DFT results

Within r2SCAN meta-GGA, Ti$_4$FeAl$_2$O in P$\bar{3}$m1, no. 164 is found to have a site-projected magnetic moment of Fe of 2.06 μ_B.
Within r²SCAN+U, Ca$_3$Cu$_2$V$_3$O$_{12}$ in I4$_1$/acd, no. 142 is found to have a site-projected magnetic moment of Cu of 0.43 μ_B.
FeNi$_5$ in Cmmm, no. 65 was studied in r2SCAN meta-GGA, where its site-projected magnetic moment of Fe equals 3.14 μ_B.
HfFeSi in Pnma, no. 62 was studied in r2SCAN meta-GGA, where its site-projected magnetic moment of Hf equals -0.09 μ_B and its site-projected magnetic moment of Fe equals 2.25 μ_B.
Co5Ni in Amm2 was studied in r2SCAN meta-GGA, where its site-projected magnetic moment of Ni equals 0.78 μ_B.
Within r2SCAN meta-GGA, NiMnTe in F-43m is found to have a site-projected magnetic moment of Ni of 0.53 μ_B, a site-projected magnetic moment of Mn of 4.12 μ_B and a site-projected magnetic moment of Te of 0.11 μ_B.
Sc$_6$NiP$_2$ in P$\bar{6}$2m, no. 189 was studied in r2SCAN meta-GGA, where its site-projected magnetic moment of Ni equals 0.25 μ_B.
FePd$_2$Ag in R$\bar{3}$m, no. 166 was studied in r2SCAN meta-GGA, where its site-projected magnetic moment of Fe equals 3.31 μ_B and its site-projected magnetic moment of Pd equals 0.25 μ_B.